Computed values

NaInSb2 (space group P-421m) was studied in r2SCAN+rVV10, where its calculated density equals 5.28 g cm⁻³, its energy relative to competing phases equals 53 meV atom⁻¹ and its cohesive energy Ec equals 2.60 eV atom⁻¹.
Within r2SCAN+D3(BJ), Sr2PdO4 (space group Cmmm) is found to have a me* of 1.85 mₑ.
Within r2SCAN, the (0001) face of MoNiP2 (space group P63/mmc) (Ni-terminated, with P beneath and, on the other side, P-terminated, with Mo beneath) is found to have an avg. surface energy γs of 1.97 J/m^2 and a mean surface stress (fxx + fyy)/2 (tension positive) of 3.0 N/m.
Within r2SCAN, Mg6Ir2Pd (space group P-3m1) is found to have an unscreened plasma energy of the conduction electrons of 4.80 eV, a minimum unscreened plasma energy over polarizations of 4.20 eV, a lowest-energy plasmon of 14.27 eV, a plasmonic quality factor −ε1/ε2 at 633 nm of 0.54, an opaque-surface solar absorptance α_sol of 37 % and a fraction of daylight transmitted by a 10-nm-thick film of 33 %.